DFT results

formula; symmetry; theory; result
ZnPd₃Zr₂; #99; r²SCAN; "imaginary part of the interband dielectric function at 0.5 eV 36; imaginary part of the interband dielectric function at 0.75 eV 15; imaginary part of the interband dielectric function at 1 eV 21; imaginary part of the interband dielectric function at 1.25 eV 18; imaginary part of the interband dielectric function at 1.5 eV 18; imaginary part of the interband dielectric function at 2 eV 18"
P42/m PdS(101) on F-43m CdTe(110); -; r2SCAN+rVV10 with HSE06 band edges; "hole barrier from PdS into CdTe -0.47 eV; electron barrier from CdTe into PdS -0.88 eV"
PtGeO₄; #12; r2SCAN+rVV10 shifted to the HSE06 gap; "long-wavelength refractive index 2.25; high-frequency dielectric constant 5.04; index of refraction n for 589 nm light 2.32; Δn (long-wavelength limit) 0.432; birefringence at 589 nm 0.475; Abbe number Vd 25"
rossite (CaV₂O₆·4H₂O); -; r²SCAN; "a-axis hole effective mass 1.3 m_0; hole band mass in a direction inclined at 10° to [001] 30 m_0"
Ni₉PdMn₂; #123; GGA-PBEsol; bulk modulus 203 GPa
Mo₂NbB₄; #71; r²SCAN; "shear modulus 215 GPa; Young's modulus of elasticity 526 GPa; Poisson's ratio 0.22; mass density 7.92 g/cm^3; bulk modulus 315 GPa; A^U 0.14"
ZrTeS₂; #11; r2SCAN+rVV10; formation energy per atom -1.3 eV/atom
Hg0.5Cd0.5Se/Zn0.25Cd0.75Se on ZnTe(001); -; HSE06+SOC; "electron barrier from Hg₀.₅Cd₀.₅Se into Zn₀.₂₅Cd₀.₇₅Se 0.702 eV; hole barrier from Hg₀.₅Cd₀.₅Se into Zn₀.₂₅Cd₀.₇₅Se 0.263 eV; theoretical band gap of Hg₀.₅Cd₀.₅Se 0.504 eV; theoretical band gap of Zn₀.₂₅Cd₀.₇₅Se 1.469 eV"